First-principles data

rock salt NdSb by r2SCAN+rVV10 → unit-cell volume 258.5 Å³, number of atoms in the cell 8, volume per atom 32.31 Å³
Ta2C in Pbcn, #60 by DFT (PBEsol) → unit-cell volume (12 atoms) 163.2 Å³
NiPtAl2 in P4/mmm by optPBE-vdW → unit-cell volume (Z = 1) 54.65 Å³
Mo3S3Br in R-3, #148 by r2SCAN meta-GGA → unit-cell volume (hexagonal axes) 835.4 Å³, number of formula units Z 6, volume per atom 19.89 Å³
CrFe4Pd in F-43m, #216 by r2SCAN meta-GGA → unit-cell volume 321.2 Å³, number of formula units Z 4
YSe2F in P4/nbm, #125 by r2SCAN+rVV10 → unit-cell volume 355.0 Å³, number of formula units Z 4
PbSn2ZnS4 in Cm, #8 by HSEsol → unit-cell volume 389.1 Å³, number of formula units Z 2
Hf2ZrSi3O12 in P1, #1 by DFT (PBEsol) → unit-cell volume (18 atoms) 279.6 Å³